RuCoNiAl₃ (P3̄m1), P3̄m1-ordered, unlike-pair fraction 100%
functional: TPSS
DOS near E_F (about ±0.4 eV): 0.423 states/eV per atom

Ru9Ir (P-6m2)
functional: DFT-LDA
remark: doubtful: the average over energy may be far from the value at the Fermi level itself, and can even change the other way
DOS near E_F (about ±0.4 eV): 0.826 states/eV per atom

PtPdCo₆Si₄ (Pm)
functional: r2SCAN+rVV10
DOS near E_F (about ±0.4 eV): 0.480 states/eV per atom
spin polarization near the Fermi level: -35.83 %
maximum local spin moment: 1.348 μB

InSn (P4/mmm), 1/1 SL
functional: HSE12s
DOS near E_F (about ±0.4 eV): 0.440 states/eV per atom

Ir₂CoNi (I4̄m2)
functional: r2SCAN+rVV10
DOS near E_F (about ±0.4 eV): 1.230 states/eV per atom

2H-NbSe₂ (P6₃/mmc), Zr dopant on a Nb site, 1/8 substitution
functional: r2SCAN+D3(BJ)
remark: doubtful: the cells may differ in a second way, such as a distortion that only some of them made, so their differences needn't come from the stated change
DOS near E_F (about ±0.4 eV): 0.601 states/eV per atom

La2CuGa4Al3 (P-4m2), neutral La vacancy, 30-atom cell
functional: r2SCAN+rVV10
remark: doubtful: the average over energy may be far from the value at the Fermi level itself, and can even change the other way
DOS near E_F (about ±0.4 eV): 0.298 states/eV per atom

TaNb₂N₃ (P6₃/mmc)
functional: GGA-PBEsol
DOS near E_F (about ±0.4 eV): 0.213 states/eV per atom

B₅AlP₄As₂ (P3m1)
functional: SCAN
DOS near E_F (about ±0.4 eV): 0.055 states/eV per atom

La₅Pb₂O₁₂ (C2/m)
functional: HSE
DOS near E_F (about ±0.4 eV): 0.676 states/eV per atom

Sc₅MnPd₄ (P4/mmm), spin-polarized, FM
functional: GGA-PBEsol
DOS near E_F (about ±0.4 eV): 0.807 states/eV per atom
spin polarization near the Fermi level: -26.14 %

Ta₅Zr (P2/m)
functional: mBEEF
DOS near E_F (about ±0.4 eV): 1.379 states/eV per atom

Mn₂FeAl₅ (Amm2)
functional: r²SCAN
DOS near E_F (about ±0.4 eV): 0.412 states/eV per atom
spin polarization near the Fermi level: -21.44 %
maximum local spin moment: 2.696 μB

ZrCuSn (P31m), neutral Cu on the Sn site (3-fold site), supercell of 27 atoms
functional: r²SCAN
DOS near E_F (about ±0.4 eV): 0.461 states/eV per atom

Pt₂Ni₃CuAl₆ (Amm2)
functional: r²SCAN
DOS near E_F (about ±0.4 eV): 0.316 states/eV per atom

Nb₅AlSn₂ (C2/c)
functional: GGA-PBEsol
remark: doubtful: the k-mesh, or the interpolation on it, may be too coarse
DOS near E_F (about ±0.4 eV): 0.626 states/eV per atom

Ag₃Cu₇ (R3̄m), Mg dopant on an Ag site (next to 9 Ag and 3 Cu), 11.1% Mg doping
functional: GGA-PBEsol
DOS near E_F (about ±0.4 eV): 0.296 states/eV per atom

WSi₂C₃ (P3m1), P dopant on a C site (next to 4 Si), 1/12 substitution
functional: r²SCAN
DOS near E_F (about ±0.4 eV): 0.304 states/eV per atom